{"formula": "Al3AsTe3", "sg": "Cm, monoclinic", "xc": "r2SCAN+rVV10", "average second-order on-site IFC of Al atoms [N/m]": 140, "average second-order on-site IFC of As atoms [N/m]": 158, "average second-order on-site IFC of Te atoms [N/m]": 114}
{"formula": "C18H18N2", "sg": "P-1, triclinic", "xc": "r2SCAN+rVV10 shifted to the HSE06 gap", "589 nm refractive index for polarization 44° off the c-axis": 1.63, "589 nm refractive index along an indicatrix axis inclined at 30° to a": 1.85, "refractive index at 589 nm for light polarized at 49° to b": 2.17}
{"formula": "Zr5HgC4", "sg": "R-3m, rhombohedral", "case": "ISPIN = 1", "xc": "r2SCAN", "formation energy per atom [eV per atom]": -0.87}
{"formula": "SrFeRhO6", "sg": "P312", "xc": "r2SCAN+U", "ΔE to next VB (same spin) [eV]": 0.23}